Computed values

At the DFT (PBEsol) level, hexagonal YGa2 intermetallic in P6/mmm ((0001) plane strained biaxially by +3.6%) shows a frequency of the lowest Γ-point optical mode (negative values denote imaginary frequencies) of 37.49 cm⁻¹. According to DFT (PBEsol), Si2GeSn in Pmm2 (+1.5% biaxial strain in the (001) plane) has a frequency of the lowest Γ-point optical mode (negative values denote imaginary frequencies) of 74.32 cm⁻¹.